trigonal CuTe2Y in P3m1 / r2SCAN / volume of the unit cell (Z = 1) 112.8 Å³ / volume per atom 28.20 Å³
tetragonal CrO4Os in I41md / r2SCAN+U / volume of the unit cell 250.1 Å³ / number of formula units Z 4